Crystal & Space group & Theory & Result \\
\hline
orthorhombic AsCs$_{2}$LiO$_{4}$ & Cmc2$_{1}$ & HSE & high-frequency dielectric constant 2.68; refraction index 1.64; double refraction 0.009; sub-bandgap reflectance 0.058; electronic part of the polarisability (α$_{el}$) 12.9 Å³ per formula unit \\
pyrophyllite dehydroxylate (Al$_{2}$O$_{11}$Si$_{4}$) & - & r²SCAN and r²SCAN+rVV10 & high-frequency dielectric constant 2.37; lattice contribution to the static dielectric constant 2.47; refraction index 1.54; double refraction 0.027; sub-bandgap reflectance 0.045; electronic part of the polarisability (α$_{el}$) 16.2 Å³ per formula unit \\